Calculated properties

With r2SCAN+rVV10, we obtain for Fr2TlBiCl6 (P21/c) a volume per atom of 36.1 Å³ per atom.
Calculations on Cr3Te2S2 (C2/m) with r2SCAN yield a volume per atom of 21.6 Å³ per atom.